{"compound": "PdSr2As2", "space_group": "C2/m", "method": "r2SCAN+rVV10", "elastic stiffness C46 [GPa]": -2.3}
{"compound": "SrO", "space_group": "P63/mmc", "experiment": "SrO (phase not stated): band gap = 5.7 eV (indirect, approximate)", "method": "HSE06", "calculated VBM–CBM gap [eV]": 4.5}
{"compound": "PaSrCs2Se4", "space_group": "P2/m", "method": "r2SCAN+rVV10", "Pa spin moment magnitude (with SOC) [μB]": 0.90}
{"compound": "CuK2Br4", "space_group": "P4/mmm", "method": "r2SCAN+U+rVV10", "volume [Å³ per atom]": 33}
{"compound": "Al2NiCo2Ru", "space_group": "P3m1", "system": "under 2.5 GPa", "method": "r2SCAN", "electronic DOS in a window of about ±0.2 eV centered on the Fermi energy [states/eV per atom]": 0.577, "spin polarization around the Fermi energy [%]": -39.72, "maximum site-projected spin moment [μB]": 1.214}
{"compound": "C6H12N2O7Te", "space_group": "P-1", "method": "r2SCAN+rVV10", "mh* (21° from a) [m0]": 2.2, "effective hole mass along a direction 21 degrees from the crystallographic b axis [m0]": 6.3, "hole effective mass at 9° from the normal to the ab plane [m0]": 18}
{"compound": "HoCoC", "space_group": "P42/mmc", "method": "r2SCAN", "electronic DOS in a window of about ±0.2 eV centered on the Fermi energy [states/eV per atom]": 1.802, "spin polarization around the Fermi energy [%]": -81.50, "maximum site-projected spin moment [μB]": 3.661}
{"compound": "Ag2SrSiSe2S2", "space_group": "C2", "method": "HSE06", "calculated VBM–CBM gap [eV]": 1.3}